PBE linear response, Monte Carlo run on Fe2Ir2Al intermetallic (I4/mmm), transition: Curie finished: Curie temperature from linear response = 792 K
PBE linear response, Monte Carlo run on strontium manganese rhenium oxide Sr2MnReO6 (I4/mmm), transition: Curie finished: Curie temperature from linear response = 677 K [experiment: Sr2MnReO6 (double perovskite, P21/c): Curie temperature = 120 K]
r²SCAN linear response, Monte Carlo run on MnSI (Pmmn), transition: Curie finished: Curie temperature from linear response = 411 K